r2SCAN gives monoclinic Al2PdO4 in C2/m a volume of 10.2 Å³/atom.